[DFT (LDA)] tetragonal InPt2U2 (P4/mbm) (remark: not the ground state): total magnetic moment per formula unit = 2.94 μB
[r2SCAN+D4] monoclinic F4O2P2 (Cm): total magnetic moment per formula unit = 0.00 μB